Simulation summary

SCAN predicts that cubic ZrO2 (space group Fm-3m) has a conventional cell volume of 130.5 Å³ and a number of atoms in the cell of 12.
DFT-r2SCAN gives Si3Ge (space group #115) a unit cell volume of 83.30 Å³ and a number of formula units Z of 1.
DFT-r2SCAN gives lithium niobite (LiNbO2) a volume of the unit cell (Z = 2) of 77.84 Å³ and a volume per atom of 9.730 Å³.
DFT-r2SCAN predicts that SbBPAs (space group #160) has a unit cell volume (hexagonal axes) of 227.3 Å³, a number of atoms in the cell of 12 and a volume per atom of 18.94 Å³.
DFT-PBEsol predicts that Ba2SbSnP (space group #11) has a unit cell volume (10 atoms) of 364.7 Å³.
PET-MAD-S 1.6 (machine-learned potential) gives Na2SrSiS4 (space group P-421m) a volume of the unit cell of 438.6 Å³ and a number of atoms in the cell of 16.
DFT-r2SCAN predicts that AuCu3-type YSn3 (space group #221) has a unit cell volume (Z = 1) of 103.5 Å³ and a volume per atom of 25.88 Å³.
r²SCAN+rVV10 predicts that ordered CaSe0.25S0.75 (space group #221) has a volume of the unit cell of 188.7 Å³ and a number of atoms in the cell of 8.